Computed values

[r2SCAN meta-GGA] NaTiWCo₂As₃ in P3m1, no. 156: volume of the unit cell = 139.0 Å³, number of formula units Z = 1
[rev-vdW-DF2] D019 Ti₃Ga: unit-cell volume (8 atoms) = 128.6 Å³, volume per atom = 16.08 Å³
[r2SCAN+rVV10] Cs₄HBr₂Cl in P2/m, no. 10: unit cell volume (Z = 1) = 337.0 Å³
[r2SCAN meta-GGA] RbXeF5 in Cmcm: conventional cell volume (28 atoms) = 546.6 Å³
[r2SCAN meta-GGA] Be2CrTe3 in P2/m: cell volume = 298.4 Å³, number of atoms in the cell = 12
[DFT (PBEsol)] CaScInO₄ in Cmc2₁, no. 36: unit cell volume (Z = 4) = 339.6 Å³
[r2SCAN meta-GGA] Cr₃Mn₂ZnSi₉ in I4mm, no. 107: cell volume V (Z = 2) = 347.4 Å³
[r2SCAN+rVV10] ZrWO₅ in P1̄, no. 2: cell volume V = 345.2 Å³, number of formula units Z = 4, volume per atom = 12.33 Å³